Calculated properties

SrHf4(AsO4)6 in R-3, no. 148 | r2SCAN | calculated least direct gap 5.27 eV | calculated band gap with spin-orbit coupling 5.27 eV
Mn2Pt5Zn in Pbam, no. 55 | r2SCAN | bulk modulus 208 GPa
HfRhAs in Pnma, no. 62, neutral V_As, supercell size: 24 atoms, reference: pure elements | PBEsol | formation energy 3.38 eV
Cu10Mn2Sb4S13 in I-42m, no. 121 | r2SCAN | nearest neighbours (Cu–S) 2.23 Å | nearest neighbours (Mn–S) 2.36 Å | nearest neighbours (Sb–S) 2.43 Å
La3Cu2(110) in I4/mmm, no. 139 | r2SCAN | surface energy 0.86 J/m2
Pt5ZnTe in P4/mmm, no. 123 | r2SCAN | plasma frequency 2.53 eV | rms Fermi velocity 4.74 ×10⁵ m/s | resistivity times mean free path 40.3 ×10⁻¹⁶ Ω m² | lowest plasma frequency 2.35 eV | highest plasma frequency 2.61 eV | resistivity times mean free path along best axis 36.3 ×10⁻¹⁶ Ω m²
Ba2LuUO6 in I4/m, no. 87 | r2SCAN+U | mean Bader charge (Ba) 1.58 e | mean Bader charge (Lu) 2.19 e | mean Bader charge (U) 2.76 e | mean Bader charge (O) -1.35 e
Cu2HgSiS4 in Pmn21, no. 31 | r2SCAN (remark: signs depend on the cell's orientation) | Pockels coefficient (r33) 3.33 pm/V | Pockels coefficient (r51) -3.03 pm/V | Pockels coefficient (r13) -2.28 pm/V | Pockels coefficient (r23) -1.60 pm/V | Pockels coefficient (r42) -1.30 pm/V
Na3Fe2SnO6 in C2 | r2SCAN+U | electron effective mass 23.00 m_e
Ti5PtZn2 in I4/mmm, no. 139 | r2SCAN | states at the Fermi level per eV per atom of its element (Ti 3d) 1.06 | states at the Fermi level per eV per atom of its element (Pt 5d) 0.26 | states at the Fermi level per eV per atom of its element (Zn 3d) 0.021
Mo6PtGe in Pm-3, no. 200 | r2SCAN | volume 15.3 Å³/atom
YAgF4 in Cmmm, no. 65 | r2SCAN | electron density of states mass 0.62 m_e | effective density of conduction states at 300 K 1.2e+19 per cm³ | distance to the next conduction band 2.14 eV | hole mass 6.5 m_e | hole density of states mass 12 m_e | effective density of valence states at 300 K 1e+21 per cm³
glassy Ta0.72W0.28Ox | r2SCAN+rVV10 (remark: a learned potential made the glass) | density 6.759 g/cm³ | Young's modulus 68.717 GPa | mean coordination of the cations 5.485 | mean bond length 1.925 Å | formation energy -2.767 eV/atom
rutile (titanium(IV) oxide), H_i-V_O pair | r2SCAN (remark: sensitive to the host's soft mode; v_O–H_i(+3) may not be converged; the atom fills the vacancy) | transition level above valence band (+3/+1) 1.84 eV
Sr2ZnAl7 in P-4m2, no. 115 | r2SCAN | formation energy -0.27 eV/atom
ordered AgAlTe0.5Se1.5(110) in C2, no. 5, Se termination above Al, from the bulk band edges | r2SCAN+rVV10 | surface ionization energy 5.88 eV
YScAu in P-62m, no. 189 | r2SCAN | nearest neighbours (Sc–Au) 2.72 Å | nearest neighbours (Y–Au) 2.94 Å
CaGeSe2 in Pm, no. 6 | r2SCAN+rVV10 | lattice thermal conductivity along a at 300 K by the Boltzmann equation in r2SCAN 3.85 W/(m K) | lattice thermal conductivity along b at 300 K by the Boltzmann equation in r2SCAN 5.63 W/(m K) | lattice thermal conductivity along c at 300 K by the Boltzmann equation in r2SCAN 3.85 W/(m K) | free path beyond which half of the heat is carried at 300 K by the Boltzmann equation in r2SCAN 13.9 nm | mean lattice thermal conductivity with one isotope of each element at 300 K by the Boltzmann equation in r2SCAN 4.56 W/(m K) | share of the heat-carrying phonons' scattering that is by four-phonon collisions at 300 K by the Boltzmann equation in r2SCAN 9.1 %
Cs2NpF8 in I4/mmm, no. 139 | r2SCAN | magnetic moment 0.09 μB/atom
amorphous Hf91Zr9 oxynitride with 46% N | r2SCAN with HSE06's shift (remark: a learned potential made the glass) | calculated Tauc gap 3.277 eV | refractive index at 633 nm 2.459
tetragonal dicopper sulfide, P_S, in the growth regime where the defect forms most readily | r2SCAN with HSE06 band edges | formation energy with Fermi level in mid gap 0.63 eV
Ca5Ru2N6 in C2/c, no. 15 | PBEsol+DMFT at 600 K, paramagnetic | mass enhancement by DMFT 1.14 | electronic heat capacity coefficient γ by DMFT, per formula unit 11.5 mJ/(mol K²) | instantaneous local moment by DMFT 1.58 μB | lasting local moment by DMFT 0.19 μB | paramagnet's gap by DMFT 0.0 eV
Na2Mg2FeH8 in Pbam, no. 55 | r2SCAN | elastic constant (C44) 47.0 GPa | elastic constant (C55) 27.8 GPa | elastic constant (C66) 27.9 GPa
MgCrB14 in Imma, no. 74 | HSE06 | calculated least direct gap 0.06 eV
Hg3AsS4Cl in P63mc, no. 186, p-type carriers | r2SCAN with spin–orbit coupling | Seebeck coefficient at 600 K (doping 1e+18 per cm³) 711 μV/K | Seebeck coefficient at 600 K (doping 1e+19 per cm³) 512 μV/K | Seebeck coefficient at 600 K (doping 1e+20 per cm³) 313 μV/K | Seebeck coefficient at 600 K (doping 1e+21 per cm³) 110 μV/K
Ge7Si25 in P1, no. 1 | r2SCAN shifted to the HSE06 gap | refractive index at long wavelengths 3.40 | electronic permittivity 11.6 | refractive index at 589 nm 3.89 | birefringence at long wavelengths 0.007 | birefringence at 589 nm 0.017 | onset of direct absorption at 1 per μm 2.55 eV
YGe/α-Ga2O3(0001) | r2SCAN | interface energy -4.27 J/m²
CaMg2Zn10 in Fmmm, no. 69 | r2SCAN | states at the Fermi level 0.29 per eV per atom
Sr4Cu2O7 in P21/c, no. 14 | HSE06 | electronic permittivity 5.12 | refractive index 2.26 | birefringence 0.029 | reflectance below the gap 0.150 | electronic polarisability 24.8 Å³ per formula unit
RhPtIn2 in P4/mmm, no. 123 | r2SCAN | resistivity times mean free path along worst axis 29.6 ×10⁻¹⁶ Ω m²
YMg7C8N16 in P2/m, no. 10, long dopant–dopant distance | OFR2 (remark: doubtful: it includes the strain energy of another functional's geometry) | interaction energy of the pair (negative for attraction) -0.049 eV
Mg8AuGa2 in Immm, no. 71 | r2SCAN | states at the Fermi level per eV per atom of its element (Au 5d) 0.046 | states at the Fermi level per eV per atom of its element (Ga 4s) 0.048 | states at the Fermi level per eV per atom of its element (Ga 4p) 0.46